First-principles data

1. Y3AgAl2 (P4/mmm): r²SCAN energy above the ground-state hull 27 meV atom⁻¹, cohesion energy 4.14 eV atom⁻¹, DOS at the Fermi level 0.60 per eV per atom, bare linear specific-heat coefficient γb 8.46 mJ/(mol K²), volumetric mass density 5.02 g/cm³